Within the study of doping limits (r2SCAN+rVV10, against HSE06's band edges), Cd1 In4 S1 Sb4 (space group Cm) is found to have a VBM-referenced Fermi energy at the hole-doping limit of -0.06 eV, an n-type doping limit below the conduction band minimum of -0.30 eV and a lower of the two doping limits, each measured into the gap from its band edge of -0.30 eV. quartz-type germania was studied in the study of doping limits (r2SCAN, against HSE06's band edges), where its VBM-referenced Fermi energy at the hole-doping limit equals 1.39 eV.